We ran r2SCAN on SrZnOS (space group P6₃mc) and found that its gap slope with pressure is 50.8 meV/GPa, its theoretical gap slope with log volume is -3.53 eV, its theoretical least direct gap slope with log volume is -3.53 eV and its hydrostatic bulk modulus is 69.5 GPa.

We ran r2SCAN on the 193Ir Mössbauer resonance in FeNiIrZn (space group I-4m2) and found that its isomer shift against Ir metal (Ir) is 0.21 mm/s.

When alpha-PbO₂ (calculated at 300 K) is calculated with r2SCAN, the lattice thermal conductivity is 8.7 W/(m K), the isotopically pure lattice thermal conductivity is 8.7 W/(m K), the lattice thermal conductivity in 100 nm grains is 5.6 W/(m K), the lattice thermal diffusivity is 3.5 mm²/s, the isochoric heat capacity is 2.47 MJ/(m³ K) and the heat capacity weighted anharmonic linewidth percent of frequency is 1.8.

We ran r²SCAN with HSE06 band edges on selenium on the sulfur site in Sc₂SeS₂ (space group Immm) (defect formation energy minimized over growth conditions) and found that its formation energy with Fermi level in mid gap is 0.06 eV.

When CaPd₂Zn₂ (space group I4/mmm) is calculated with PBEsol, the bulk modulus is 90 GPa.

We ran r²SCAN + spin-orbit coupling on mobile electrons in La₂SiO₄(CN₂) (space group P-1) (remark: The electrons are so heavy that they may hop rather than move in bands, which the calculation assumes) and found that its highest power factor over relaxation time (300 K) is 4.3 ×10¹⁰ W/(m K² s), its highest power factor over relaxation time (600 K) is 3.3 ×10¹⁰ W/(m K² s) and its highest power factor over relaxation time (900 K) is 2.6 ×10¹⁰ W/(m K² s).

When Ca5In2Sb6 (space group Pbam) is calculated with an independent-particle absorption spectrum (r²SCAN+rVV10, shifted to HSE06's gap), the theoretical height of the onset of absorption above the band gap is 0.42 eV, the birefringence at 589 nm is 0.216 and the refractive index at 589 nm is 4.22.

We ran r²SCAN+rVV10 on Cs₂Zn₃Te₄ (space group Ibam) and found that its mean Bader charge (Cs) is 0.78 e, its mean Bader charge (Zn) is 0.60 e and its mean Bader charge (Te) is -0.84 e.

When Hf₄TaC₅ (space group I4/m) is calculated with RPA@r²SCAN, the formation energy is -1.02 eV/atom.

We ran r2SCAN on La₃Ni₂In₃ (space group P-62m) and found that its states at the Fermi level is 0.74 per eV per atom.

When Mn3Ru3ZnP4 (space group P-6m2) is calculated with r2SCAN, the largest spin moment within a sphere is 3.10 μB.

We ran r2SCAN on Ti2Ta2Ir (space group I4/mmm) and found that its resistivity times mean free path along worst axis is 31.7 ×10⁻¹⁶ Ω m².

When SrMgZnGa₂ (space group I-4m2) is calculated with r2SCAN, the interband ε2 (0.5 eV) is 25, the interband ε2 (0.75 eV) is 18, the interband ε2 (1 eV) is 13, the interband ε2 (1.25 eV) is 12, the interband ε2 (1.5 eV) is 14 and the interband ε2 (2 eV) is 21.

We ran r²SCAN+U on BaV₆O₁₁ (space group Cmcm) and found that its percent change of axes for 1 percent of volume (a) is 0.28, its percent change of axes for 1 percent of volume (b) is 0.29 and its percent change of axes for 1 percent of volume (c) is 0.44.

We ran r2SCAN on NiAs-type FeN (space group P6₃/mmc) and found that its interband ε2 (3 eV) is 12 and its interband ε2 (5 eV) is 6.5.

We ran r²SCAN+U+rVV10 on CsZn₂CrI₈ (space group R-3) and found that its sizes of spin moments (with spin-orbit coupling, Cr) is 3.24 μB and its net spin moment (with spin-orbit coupling) is 3.04 μB per formula unit.